HSE06+SOC gives orthorhombic Ge1 Ni1 Pt2 (Fmmm) an undoped thermopower at 300 K with ∇T along c of 27 μV/K, an undoped thermopower at 600 K with ∇T along c of 47 μV/K and an undoped thermopower at 900 K with ∇T along c of 49 μV/K.
rVV10 predicts that LaCu2Sb2Se2O4 (I4/mmm) has an average DOS within approximately ±0.4 eV of the Fermi level of 0.308 states/eV per atom.
r²SCAN with HSE06 band edges gives interstitial nitrogen (N_{i}) in tetragonal B1 N3 Sr3 (P4/mmm) (at the defect's most favorable μ limit) a formation energy (charge +1, Fermi level at VBM) of 0.81 eV, a formation energy (charge 0, Fermi level at VBM) of 1.36 eV, a formation energy (charge -1, Fermi level at VBM) of 2.11 eV, a formation energy (charge -2, Fermi level at VBM) of 4.06 eV and a formation energy (charge -3, Fermi level at VBM) of 5.08 eV.
r²SCAN+rVV10 gives orthorhombic Bi2 Cs1 In1 K2 (Ibam) a Bader volume averaged over Cs sites of 45.2 Å³, a Bader volume averaged over K sites of 26.9 Å³, a Bader volume averaged over In sites of 27.8 Å³ and a Bader volume averaged over Bi sites of 66.3 Å³.
HSE06+BSE gives tetragonal calcium difluoride (CaF2) (P4_2/mnm) a ground-state direct-exciton binding energy of 1.772 eV and a BSE refractive index at 589 nm of 1.522. Experiment gives CaF2 (Fm-3m) an exciton binding energy of 1 eV (single crystal, from exciton peak to conduction band bottom, spectra accuracy about 0.6 eV, X-ray emission/quantum yield spectra) and a refractive index of 1.43 (typical value).
r²SCAN gives tetragonal In1 Mg3 Pd4 (I4/mmm) a Bader volume averaged over Mg sites of 5.6 Å³, a Bader volume averaged over Pd sites of 23.9 Å³ and a Bader volume averaged over In sites of 17.0 Å³.
r²SCAN predicts that cubic Co1 Fe1 Hf1 Sc1 (F-43m) has a reflectance (λ = 450 nm) of 49 %, a reflectance (λ = 550 nm) of 48 %, a reflectance (λ = 633 nm) of 53 % and a reflectance (λ = 650 nm) of 54 %.
r²SCAN gives monoclinic Ni1 Zn1 (C2/m) an optical dielectric constant (real part, 633 nm) of -4.9 and an imaginary permittivity ε″ at 633 nm of 15.
r²SCAN shifted to the HSE06 gap gives tetragonal cesium tetratellurite (Cs2Te4O9) (I-42d) a refractive index at 589 nm (E ⊥ c) of 2.02 and a n (E ∥ c, λ = 589 nm) of 2.03.
GFN1-xTB (tight binding) predicts that 3R-tungsten(IV) sulfide (R3m) (+1.2% uniaxial deformation along [1-100]) (remark: doubtful: it relaxed to a cell whose proportions differ from the given one's by over 8%) has a calculated lowest direct bandgap of 2.038 eV. In the lab, unstrained WS2 (3R, R3m) shows a smallest direct gap of 2.06 eV (77 K, A exciton transition energy, exciton binding not added).
r²SCAN predicts that orthorhombic Ca3 Li2 N6 (Pmma) has a saturation magnetization of 0.017 T and a spin polarisation at the Fermi level of 9 %.
r²SCAN predicts that tetragonal Ba1 O5 Pd1 Pr2 (P4/mbm) has a Pd–O nearest-neighbor distance of 2.00 Å, a Pr–O nearest-neighbor distance of 2.34 Å and a Ba–O nearest-neighbor distance of 2.97 Å.
HSE predicts that monoclinic Ca2 Cl8 Pb1 V1 (P2/m) has a magnitude of the largest V magnetic moment within atomic spheres of 2.53 Bohr magnetons.
r²SCAN+rVV10 gives orthorhombic Bi2 Sn5 Y3 (Cmmm) an elastic shear modulus of 27.8 GPa, an elastic modulus (E) of 72.8 GPa, a Poisson's ratio ν of 0.31, a mass per unit volume of 7.90 g/cm3, an incompressibility K of 62.2 GPa and a universal anisotropy factor AU of 0.74.
r²SCAN gives titanium(IV) oxide(B) (C2/m) a dimensionless Fröhlich coupling strength for electrons of 2.88, a binding energy of the electron polaron of 287 meV, an electron polaron mass of 4.9 m_e, an αh of 4.46 and an effective longitudinal optical phonon frequency of 96 meV.
r²SCAN predicts that hexagonal Ga6 Ni4 Y1 (P-6m2) has an average volume per atom of 14.5 Å3/atom.
r²SCAN+SOC gives KCu2NbS4 (Ama2) a S (undoped, τ ∝ 1/DOS, 900 K) of 450 μV/K.
HSE predicts that SrSnTe2 (R-3m) has a calculated VBM–CBM gap of 1.68 eV.
r²SCAN predicts that orthorhombic Mg2 Pt2 Sn1 (Immm) has a stiffness coefficient c11 of 243 GPa, a stiffness coefficient c12 of 95.8 GPa, a stiffness coefficient c13 of 70.2 GPa, a stiffness coefficient c22 of 288 GPa, a stiffness coefficient c23 of 46.8 GPa and a stiffness coefficient c33 of 115 GPa.
r²SCAN+SOC gives triclinic C20H36N4O4P2S4 (P-1) a valence-band spin splitting of 0.00 meV, a valence-band spin-splitting coefficient α of 0.00 eV Å, a CB spin splitting of 0.00 meV and a conduction-band spin-splitting coefficient α of 0.00 eV Å.
r²SCAN+SOC predicts that tetragonal Mn1 Nb1 O6 Sr2 (I4/m) has a magnetocrystalline anisotropy energy per unit volume of 1.06 MJ/m³ and a magnetic anisotropy energy (MAE) of 0.82 meV per magnetic atom.
r²SCAN predicts that olivine-type CaMgGeO4 (temperature: 300 K) has an a-axis lattice thermal conductivity of a single 100 nm grain of 3.2 W/(m K), a b-axis lattice thermal conductivity of a single 100 nm grain of 4.9 W/(m K) and a lattice thermal conductivity κL of an individual 100 nm crystallite along the c axis of 5.2 W/(m K).
HSE predicts that InB3AsPSb2 (P1) has a harmonic average of the effective mass of holes over crystal directions of 0.202 m_e and an excess enthalpy over a mechanical mixture of C2 InB3P2Sb2 and C2 InB3As2Sb2 of 0.985 meV per atom.
r²SCAN+DMFT at 600 K with a fixed double counting, paramagnetic predicts that tetragonal Co1 Zn1 (P4/mmm) (double counting: fixed, kelvin: 600) has an energy gap from paramagnetic DMFT of 0.0 eV.